{"compound": "KAgPuS3", "space_group": "Cmcm, orthorhombic", "method": "r2SCAN+rVV10", "number of 3p electrons per potassium atom in filled states": 6.0, "centre of gravity of the occupied K 3p states with respect to the top of the valence band [eV]": -13.52, "number of 4d electrons per silver atom in filled states": 9.7, "centre of gravity of the occupied Ag 4d states with respect to the top of the valence band [eV]": -4.07, "number of 6d electrons per plutonium atom in filled states": 2.5, "number of 5f electrons per plutonium atom in filled states": 5.1}